Crystal & Symmetry & System & Method & Remark & net magnetic moment μ [μB/atom] \\
\hline
Li3CrF6 & Pna21 & - & r2SCAN+U & - & 0.00 \\
Eu4Ge3Si & Pmm2 & - & r2SCAN meta-GGA & - & 3.58 \\
chromium iridium germanide (CrIr$_2$Ge) & Fm$\bar{3}$m & - & PBEsol+SOC & - & 0.94 \\
C2 Cu4 Mn1 S2 & P1 & - & r2SCAN+rVV10 & - & 0.00 \\
Na3MoBr7 & Cm & - & r2SCAN+U+rVV10 & - & 0.00 \\
Ca2LaNi6Pt3 & R-3m & - & r2SCAN meta-GGA & - & 0.21 \\
ruthenium copper silicide (Ru$_2$CuSi) & Fm$\bar{3}$m & - & r2SCAN meta-GGA & - & 0.00 \\
FeCrO3 & R-3 & - & r2SCAN+U & - & 0.40 \\
Co1 Mo1 O6 Te1 & P2$_1$2$_1$2 & - & r2SCANh & not the ground state & 0.33 \\
thallium plutonium fluoride (TlPu$_2$F$_8$) & C2/m & - & r2SCAN meta-GGA & - & 0.82 \\
gold scandium hafnium oxide (AuScHfO$_5$) & P1 & - & r2SCAN meta-GGA & - & 0.00 \\
actinium titanium oxide (Ac$_2$Ti$_2$O$_7$) & Imma & - & r2SCAN meta-GGA & - & 0.00 \\
Sr5V3O13 & P-6 & - & r2SCAN meta-GGA & - & 0.00 \\
intermetallic Hf$_3$Co$_2$Cu$_2$ & I4/mmm & at 3 GPa & rSCAN & - & 0.26 \\
intermetallic MgMnGa & P2$_1$/m & - & r2SCAN meta-GGA & - & 0.00 \\
FePtNi10 & C2/m & -1.6% uniaxial strain along [010] & HSE06 hybrid DFT & - & 1.05 \\
cobalt silicide (CoSi$_2$) & P4/mmm & - & r2SCAN meta-GGA & the magnetic order is undecided & 0.00 \\
CuGa2Si2 & Cmcm & - & r2SCAN meta-GGA & - & 0.00 \\
CoTcF6 & R-3 & - & r2SCAN+U & - & 0.00 \\
magnesium zinc carbide (Mg$_6$ZnC$_3$) & Ia$\bar{3}$ & - & r2SCAN meta-GGA & - & 0.00 \\
K3SbO4 & P2/c & - & r2SCAN+rVV10 & - & 0.00 \\
intermetallic Nb$_2$Mn$_3$Pt$_4$ & C2/m & - & r2SCAN meta-GGA & - & 0.00 \\
Br1 Cl1 O1 Ru1 & Imm2 & - & r2SCAN+rVV10 & - & 0.00 \\
copper zinc oxide (Cu$_2$ZnO$_4$) & Fd$\bar{3}$m & - & HSE06 hybrid DFT & - & 0.57 \\